DFT results

compound  symmetry  theory  result
ordered Ge0.3125Si0.6875  P1  r²SCAN  unit-cell volume 668.5 Å³; number of atoms in the cell 32
FeVO3  P21/c  r2SCAN+U  unit-cell volume (Z = 4) 213.6 Å³